Simulation summary

- rock salt yttrium monoselenide: DFT (LDA) conventional cell volume 180.3 Å³, number of atoms in the cell 8
- magnesium silicon arsenide [No. 33]: r²SCAN+D3(BJ) cell volume (Z = 4) 370.0 Å³
- LaRuF7 [No. 13]: r²SCAN+rVV10 cell volume (36 atoms) 472.3 Å³
- LiLuS2 [No. 141]: DFT (r2SCAN) volume of the unit cell (Z = 4) 310.9 Å³
- Tb3OsSi3 [C2/m]: DFT (r2SCAN) cell volume 571.5 Å³, number of atoms in the cell 28
- Bi2Se [No. 164]: r²SCAN+rVV10 conventional cell volume 286.5 Å³, number of formula units Z 3, volume per atom 31.83 Å³
- ScNbS4 [No. 12]: DFT (r2SCAN) cell volume 591.9 Å³, number of formula units Z 4, volume per atom 24.66 Å³
- iron diantimonide [No. 140]: DFT (PBEsol) (remark: not the ground state) cell volume 227.8 Å³, number of formula units Z 4
- BaZn2O3 [Immm]: hybrid DFT (HSE06) unit-cell volume (12 atoms) 159.7 Å³
- TiNb5InSb [No. 25]: DFT (r2SCAN) unit cell volume (Z = 1) 147.8 Å³, volume per atom 18.48 Å³
- Sc2Au2In [No. 136]: DFT (r2SCAN) unit cell volume (Z = 4) 404.0 Å³
- ZnCdSc4Se8 [No. 5]: DFT (PBEsol) unit cell volume 777.7 Å³, number of atoms in the cell 28, volume per atom 27.77 Å³
- WCoCuAl [No. 25]: EAM (force field) (remark: doubtful: it relaxed to a cell whose proportions differ from the given one's by over 8%) cell volume V 55.50 Å³, number of formula units Z 1
- rock salt calcia [No. 225]: TM unit cell volume 111.4 Å³, number of formula units Z 4, volume per atom 13.93 Å³
- Nb3Si5C6Ge2 [P3m1]: rev-vdW-DF2 volume of the conventional unit cell (Z = 1) 214.1 Å³
- C15b CaMgNi4: DFT (r2SCAN) conventional cell volume (24 atoms) 334.8 Å³